{"formula": "Na2AgCuCl5", "sg": "Cmc2_1", "xc": "r2SCAN+U", "formation energy from the elements [eV/atom]": -1.24}
{"formula": "Ag2CdSnS4", "sg": "I-42m", "xc": "r2SCAN meta-GGA", "calculated E_gap [eV]": 0.63}
{"formula": "Ca2FeO4", "sg": "Cmce", "xc": "r2SCAN+U", "normalized volume derivative of the magnetic moment, (V/M)(dM/dV)": 0.23, "hydrostatic bulk modulus [GPa]": 139}
{"formula": "Sr2RhAgC", "sg": "P4/mmm", "xc": "r2SCAN meta-GGA", "wavelength of the reflectance dip [nm]": 470, "reflectance at the dip minimum [%]": 44}
{"formula": "Cs2AgSnBr5Cl", "sg": "I4mm", "xc": "DFT (PBEsol)", "remark": "without LO-TO splitting", "highest phonon wavenumber at q = 0 (without LO–TO splitting) [cm-1]": 205}
{"formula": "gadolinium gallium garnet (Gd3Ga5O12)", "sg": "Ia-3d", "xc": "r2SCAN meta-GGA", "remark": "the magnetic order is undecided", "maximum local magnetic moment [μ_B]": 6.88, "magnetisation μ0M [T]": 0.00, "min(E_non-FM) − EFM [meV per magnetic atom]": -1}
{"formula": "half-Heusler ScPdSb", "sg": "F-43m", "case": "Sn on the Sb site, in the growth that favours it most", "xc": "r2SCAN with HSE06 band edges", "remark": "Its formation energy is below zero at every Fermi level, so either the crystal takes up this defect in bulk, or a competing phase that would limit it isn't listed", "charge-state 0 formation energy (EF at the VB maximum) [eV]": -0.34, "charge-state -1 formation energy (EF at the VB maximum) [eV]": -0.33}
{"formula": "Rb2Gd4Cu4S9", "sg": "C2/m", "case": "at 300 K", "xc": "r2SCAN meta-GGA", "a-axis lattice thermal conductivity of a single 100 nm grain [W/m·K]": 0.70, "b-axis lattice thermal conductivity of a single 100 nm grain [W/m·K]": 1.1, "grain-interior phonon thermal conductivity parallel to c at 100 nm grain size [W/m·K]": 0.68}